Computed values

Q: What does DFT (r2SCAN) give for high-temperature Ir2LaSi2?
A: The mean Bader charge (La) is 1.61 e, the mean Bader charge (Ir) is -1.65 e and the mean Bader charge (Si) is 0.84 e.

Task: estimate the DFT (r2SCAN) result for triclinic CsLi7P4O14 in P-1.
Answer: mean Bader charge (Cs) 0.91 e, mean Bader charge (Li) 0.91 e, mean Bader charge (P) 3.87 e and mean Bader charge (O) -1.62 e

Task: estimate the r2SCAN+rVV10 result for monoclinic SnH5C2PO3 in Cc.
Answer: mean Bader charge (Sn) 1.50 e, mean Bader charge (H) 0.03 e, mean Bader charge (C) -0.36 e, mean Bader charge (P) 3.65 e and mean Bader charge (O) -1.53 e

Q: What does DFT (r2SCAN) give for half-Heusler PtHoSb?
A: The mean Bader charge (Ho) is 1.67 e, the mean Bader charge (Pt) is -1.45 e and the mean Bader charge (Sb) is -0.22 e.

Q: What does r2SCAN+rVV10 give for trigonal AcBaCsBr6 in P-31c?
A: The mean Bader charge (Cs) is 0.87 e, the mean Bader charge (Ba) is 1.57 e, the mean Bader charge (Ac) is 2.17 e and the mean Bader charge (Br) is -0.77 e.

Task: estimate the r2SCAN+U result for monoclinic ZrCr2Ba3O9 in C2.
Answer: mean Bader charge (Ba) 1.57 e, mean Bader charge (Cr) 2.07 e, mean Bader charge (Zr) 2.59 e and mean Bader charge (O) -1.27 e

Q: What does DFT (r2SCAN) give for monoclinic InRuSc4 in C2/c?
A: The mean Bader charge (Sc) is 1.27 e, the mean Bader charge (Ru) is -2.75 e and the mean Bader charge (In) is -2.32 e.

Q: What does DFT (r2SCAN) give for Ra3Sc2AmO9 in P-3m1?
A: The mean Bader charge (Ra) is 1.61 e, the mean Bader charge (Sc) is 2.07 e, the mean Bader charge (Am) is 2.47 e and the mean Bader charge (O) is -1.27 e.

Q: What does DFT (r2SCAN) give for tetragonal PdRuYSi2 in I-4m2?
A: The mean Bader charge (Y) is 1.76 e, the mean Bader charge (Ru) is -0.95 e, the mean Bader charge (Pd) is -0.96 e and the mean Bader charge (Si) is 0.07 e.

Task: estimate the DFT (r2SCAN) result for orthorhombic PtNb6Ti in Amm2.
Answer: mean Bader charge (Ti) 1.09 e, mean Bader charge (Nb) 0.15 e and mean Bader charge (Pt) -2.02 e

Task: estimate the DFT (r2SCAN) result for orthorhombic SrB2O4 in Cccm.
Answer: mean Bader charge (Sr) 1.69 e, mean Bader charge (B) 2.41 e and mean Bader charge (O) -1.63 e

Task: estimate the r2SCAN+rVV10 result for rhombohedral Ag2TlRbCl6 in R3.
Answer: mean Bader charge (Rb) 0.87 e, mean Bader charge (Tl) 1.37 e, mean Bader charge (Ag) 0.63 e and mean Bader charge (Cl) -0.58 e

Q: What does r2SCAN+rVV10 give for monoclinic AuRbH2F8 in C2/m?
A: The mean Bader charge (Rb) is 0.94 e, the mean Bader charge (Au) is 2.21 e, the mean Bader charge (H) is 0.75 e and the mean Bader charge (F) is -0.58 e.

Task: estimate the DFT (r2SCAN) result for tetragonal Cr2NpSi2C in P4/mmm.
Answer: mean Bader charge (Np) 1.47 e, mean Bader charge (Cr) 0.80 e, mean Bader charge (Si) -0.79 e and mean Bader charge (C) -1.48 e

Q: What does DFT (r2SCAN) give for orthorhombic Sn4Sr3RaO12 in Amm2?
A: The mean Bader charge (Ra) is 1.60 e, the mean Bader charge (Sr) is 1.64 e, the mean Bader charge (Sn) is 2.58 e and the mean Bader charge (O) is -1.40 e.

Task: estimate the DFT (r2SCAN) result for trigonal ZnAg2Mg6 in P-3m1.
Answer: mean Bader charge (Mg) 1.35 e, mean Bader charge (Ag) -3.22 e and mean Bader charge (Zn) -1.64 e

Q: What does DFT (r2SCAN) give for Nb2SnC in C2/m?
A: The mean Bader charge (Nb) is 1.25 e, the mean Bader charge (Sn) is -0.60 e and the mean Bader charge (C) is -1.90 e.

Task: estimate the DFT (r2SCAN) result for monoclinic Al3Mn2Si2 in Cm.
Answer: mean Bader charge (Mn) -0.96 e, mean Bader charge (Al) 0.95 e and mean Bader charge (Si) -0.46 e

Q: What does DFT (r2SCAN) give for Cs3Ba4(CO3)3F5 in P63mc?
A: The mean Bader charge (Cs) is 0.90 e, the mean Bader charge (Ba) is 1.69 e, the mean Bader charge (C) is 2.30 e, the mean Bader charge (O) is -1.34 e and the mean Bader charge (F) is -0.86 e.

Task: estimate the r2SCAN+rVV10 result for Ba3TeSe2 in P-3m1.
Answer: mean Bader charge (Ba) 1.43 e, mean Bader charge (Te) -1.39 e and mean Bader charge (Se) -1.45 e

Task: estimate the r2SCAN+rVV10 result for trigonal InYCaBr6 in P-31c.
Answer: mean Bader charge (Ca) 1.56 e, mean Bader charge (Y) 2.09 e, mean Bader charge (In) 0.79 e and mean Bader charge (Br) -0.74 e

Q: What does DFT (r2SCAN) give for cubic GaCuMgSc in F-43m?
A: The mean Bader charge (Sc) is 1.43 e, the mean Bader charge (Mg) is 1.56 e, the mean Bader charge (Cu) is -1.32 e and the mean Bader charge (Ga) is -1.67 e.

Q: What does DFT (r2SCAN) give for tetragonal InRh4Fe3 in P4/mmm?
A: The mean Bader charge (Fe) is 0.69 e, the mean Bader charge (Rh) is -0.67 e and the mean Bader charge (In) is 0.62 e.

Task: estimate the r2SCAN+U+rVV10 result for MnZrF6·5H2O in C2.
Answer: mean Bader charge (Mn) 1.64 e, mean Bader charge (Zr) 2.89 e, mean Bader charge (O) -1.28 e, mean Bader charge (H) 0.65 e and mean Bader charge (F) -0.77 e